Computed values

At the r2SCAN+rVV10 level, CsReSiN4 (P-3m1) shows a net magnetization of 0.00 μ_B/atom.
At the DFT (r2SCAN) level, PbGe2O6 (P42/mnm) shows a modulus of rigidity of 96 GPa and a Young's modulus of elasticity of 250 GPa.
At the r2SCAN+rVV10 with HSE06 band edges level, substitutional vanadium on the Cd site in Cd4Te3S (Pmm2) (Wyckoff site 1b, x = 0, y = 0.5, z = 0.06) shows a photoluminescence linewidth at 300 K for recombination of a conduction-band electron with the defect in charge state +1 of 0.32 eV.
At the r2SCAN+rVV10 level, Y8AuSb3Te4 (R-3m) shows an electronic density of states N(E_F) with SO coupling of 0.46 per eV per atom.